Simulation summary

Mg3GaAl [Immm, orthorhombic] was studied in DFT (r2SCAN), where its absorption of a small sphere in water (400 to 700 nm) equals 7.7 μm²/μm³ and its absorption of a small sphere in water (700 to 1350 nm) equals 2.4 μm²/μm³.
Within DFT (r2SCAN), SrAuSi3 [I4mm, tetragonal] is found to have an absorption of a small sphere in water (400 to 700 nm) of 10 μm²/μm³ and an absorption of a small sphere in water (700 to 1350 nm) of 5.5 μm²/μm³.
Within DFT (r2SCAN), Fe15Co [Pm-3m, cubic] is found to have an absorption of a small sphere in water (400 to 700 nm) of 15 μm²/μm³ and an absorption of a small sphere in water (700 to 1350 nm) of 6.5 μm²/μm³.
Within DFT (r2SCAN), SrCd2Ge2 [I4/mmm] is found to have an absorption of a small sphere in water (400 to 700 nm) of 11 μm²/μm³ and an absorption of a small sphere in water (700 to 1350 nm) of 5.5 μm²/μm³.
Within DFT (r2SCAN), La6ScMg5 [Cmmm, orthorhombic] is found to have an absorption of a small sphere in water (400 to 700 nm) of 19 μm²/μm³ and an absorption of a small sphere in water (700 to 1350 nm) of 4.9 μm²/μm³.
CoNiPd4 [Cmmm] was studied in DFT (r2SCAN), where its absorption of a small sphere in water (400 to 700 nm) equals 15 μm²/μm³ and its absorption of a small sphere in water (700 to 1350 nm) equals 3.3 μm²/μm³.
Within DFT (r2SCAN), BaSrMgSn [F-43m, cubic] is found to have an absorption of a small sphere in water (400 to 700 nm) of 19 μm²/μm³ and an absorption of a small sphere in water (700 to 1350 nm) of 6.9 μm²/μm³.
Within DFT (r2SCAN), FeRu [P4/mmm] is found to have an absorption of a small sphere in water (400 to 700 nm) of 8.9 μm²/μm³ and an absorption of a small sphere in water (700 to 1350 nm) of 3.1 μm²/μm³.
Within DFT (r2SCAN), TiCrSi [P-62m, hexagonal] is found to have an absorption of a small sphere in water (400 to 700 nm) of 10 μm²/μm³ and an absorption of a small sphere in water (700 to 1350 nm) of 3.2 μm²/μm³.
Within DFT (r2SCAN), Sc8Si3Te4Se [R-3m] is found to have an absorption of a small sphere in water (400 to 700 nm) of 15 μm²/μm³ and an absorption of a small sphere in water (700 to 1350 nm) of 5.3 μm²/μm³.
NbRuAu [Cmcm, orthorhombic] was studied in DFT (r2SCAN), where its absorption of a small sphere in water (400 to 700 nm) equals 8.0 μm²/μm³ and its absorption of a small sphere in water (700 to 1350 nm) equals 2.8 μm²/μm³.
Ba2Ag7In [P-4m2, tetragonal] was studied in DFT (r2SCAN), where its absorption of a small sphere in water (400 to 700 nm) equals 32 μm²/μm³ and its absorption of a small sphere in water (700 to 1350 nm) equals 4.4 μm²/μm³.
Within DFT (r2SCAN), Ba2Ru2Ge2N [C2/m, monoclinic] is found to have an absorption of a small sphere in water (400 to 700 nm) of 16 μm²/μm³ and an absorption of a small sphere in water (700 to 1350 nm) of 7.9 μm²/μm³.
Within DFT (r2SCAN), Sr5Zn4In [P4/mmm, tetragonal] is found to have an absorption of a small sphere in water (400 to 700 nm) of 36 μm²/μm³ and an absorption of a small sphere in water (700 to 1350 nm) of 7.5 μm²/μm³.
Within DFT (r2SCAN), Ba2SrMg [P4/mmm, tetragonal] is found to have an absorption of a small sphere in water (400 to 700 nm) of 43 μm²/μm³ and an absorption of a small sphere in water (700 to 1350 nm) of 8.6 μm²/μm³.
Within DFT (r2SCAN), SrCaPd4 [F-43m] is found to have an absorption of a small sphere in water (400 to 700 nm) of 21 μm²/μm³ and an absorption of a small sphere in water (700 to 1350 nm) of 4.5 μm²/μm³.
Within DFT (r2SCAN), Sr2Pd4In3Ga [P-4m2, tetragonal] is found to have an absorption of a small sphere in water (400 to 700 nm) of 36 μm²/μm³ and an absorption of a small sphere in water (700 to 1350 nm) of 3.9 μm²/μm³.
Within DFT (r2SCAN), Ag2Mg2F7 [Fd-3m, cubic] is found to have an absorption of a small sphere in water (400 to 700 nm) of 4.5 μm²/μm³ and an absorption of a small sphere in water (700 to 1350 nm) of 1.9 μm²/μm³.
NiZr2Se4 [Cm, monoclinic] was studied in DFT (r2SCAN), where its absorption of a small sphere in water (400 to 700 nm) equals 12 μm²/μm³ and its absorption of a small sphere in water (700 to 1350 nm) equals 5.1 μm²/μm³.
Within DFT (r2SCAN), EuAuIn [Pnma, orthorhombic] is found to have an absorption of a small sphere in water (400 to 700 nm) of 22 μm²/μm³ and an absorption of a small sphere in water (700 to 1350 nm) of 5.7 μm²/μm³.
Within DFT (r2SCAN), In8Ga3Bi2 [C2/m, monoclinic] is found to have an absorption of a small sphere in water (400 to 700 nm) of 6.1 μm²/μm³ and an absorption of a small sphere in water (700 to 1350 nm) of 1.6 μm²/μm³.
Within DFT (r2SCAN), YNiPt [Imma, orthorhombic] is found to have an absorption of a small sphere in water (400 to 700 nm) of 14 μm²/μm³ and an absorption of a small sphere in water (700 to 1350 nm) of 4.6 μm²/μm³.
Within DFT (r2SCAN), Ta5Ge3 [I4/mcm, tetragonal] is found to have an absorption of a small sphere in water (400 to 700 nm) of 14 μm²/μm³ and an absorption of a small sphere in water (700 to 1350 nm) of 5.4 μm²/μm³.
Ca3Au2Bi3 [Cmcm] was studied in r²SCAN+rVV10, where its absorption of a small sphere in water (400 to 700 nm) equals 13 μm²/μm³ and its absorption of a small sphere in water (700 to 1350 nm) equals 5.9 μm²/μm³.
Within DFT (r2SCAN), TmNi2Al3 [P6/mmm] is found to have an absorption of a small sphere in water (400 to 700 nm) of 20 μm²/μm³ and an absorption of a small sphere in water (700 to 1350 nm) of 6.3 μm²/μm³.
Sr2CoO4 [I4/mmm] was studied in r²SCAN+U, where its absorption of a small sphere in water (400 to 700 nm) equals 26 μm²/μm³ and its absorption of a small sphere in water (700 to 1350 nm) equals 12 μm²/μm³.
La4IrPtAg2 [P2/m, monoclinic] was studied in DFT (r2SCAN), where its absorption of a small sphere in water (400 to 700 nm) equals 24 μm²/μm³ and its absorption of a small sphere in water (700 to 1350 nm) equals 4.6 μm²/μm³.
Within DFT (r2SCAN), Ag5Au6Al [Cmmm, orthorhombic] is found to have an absorption of a small sphere in water (400 to 700 nm) of 31 μm²/μm³ and an absorption of a small sphere in water (700 to 1350 nm) of 1.2 μm²/μm³.
Within DFT (r2SCAN), Ti2NbGe [P4/mmm, tetragonal] is found to have an absorption of a small sphere in water (400 to 700 nm) of 13 μm²/μm³ and an absorption of a small sphere in water (700 to 1350 nm) of 4.2 μm²/μm³.
Within r²SCAN+rVV10, AuIn2Te4 [P3m1, trigonal] is found to have an absorption of a small sphere in water (400 to 700 nm) of 11 μm²/μm³ and an absorption of a small sphere in water (700 to 1350 nm) of 7.5 μm²/μm³.
Within DFT (r2SCAN), YRu3Si2 [P6/mmm, hexagonal] is found to have an absorption of a small sphere in water (400 to 700 nm) of 21 μm²/μm³ and an absorption of a small sphere in water (700 to 1350 nm) of 3.9 μm²/μm³.
Y2AuZn [P4/mmm, tetragonal] was studied in DFT (r2SCAN), where its absorption of a small sphere in water (400 to 700 nm) equals 21 μm²/μm³ and its absorption of a small sphere in water (700 to 1350 nm) equals 8.1 μm²/μm³.